Computed values

Compound	Space group	Theory	Unit cell volume (4 atoms) [Å³]
InGaN2	P-6m2	PET-OMAD-S (machine-learned potential)	52.44